Within HSE, C17H10N4O5 (No. 15) is found to have a calculated bandgap of 2.86 eV.
MgSnSb (No. 8) was studied in HSE, where its calculated bandgap equals 0.00 eV.
EuAgBi (No. 194) was studied in r2SCAN+rVV10, where its calculated bandgap equals 0.00 eV.
HfInSe2 (No. 166) was studied in r²SCAN, where its calculated bandgap equals 0.00 eV.
SrZn2(AsO4)2 (P21/c) was studied in r²SCAN, where its calculated bandgap equals 3.76 eV.
Within HSE, Sc2Zr2Cu (I4/mmm) (on the lattice of Sc2Zr2Ag) is found to have a calculated bandgap of 0.00 eV.
Within LDA, Sr2FeRuO6 (No. 225) is found to have a calculated bandgap of 0.00 eV.
Na3ClF2 (No. 164) was studied in GGA-PBEsol, where its calculated bandgap equals 3.80 eV.
Within WC, AgIn2AsSe2 (No. 119) is found to have a calculated bandgap of 0.00 eV.
Rb2LiErCl6 (Fm-3m) was studied in r2SCAN+rVV10 (remark: 4f levels left out), where its calculated bandgap equals 5.68 eV.
Within HSE, KLi(NH2)2 (Pnma) is found to have a calculated bandgap of 4.14 eV.
LiNb2O5 (P-1) (no spin) was studied in HSE, where its calculated bandgap equals 0.55 eV.
Within HSEsol, Sr2BiTaO6 (No. 12) is found to have a calculated bandgap of 3.32 eV.
ordered SrS0.5Se0.5 (No. 160) was studied in r2SCAN-L, where its calculated bandgap equals 2.62 eV.
Within HSE, NiMo8 (I4/mmm) is found to have a calculated bandgap of 0.00 eV.
Within r²SCAN, Mg2IrSn (No. 194) is found to have a calculated bandgap of 0.00 eV.